DFT results

half-Heusler TiRhSb by GW (G₀W₀@r²SCAN) → computed band gap 1.13 eV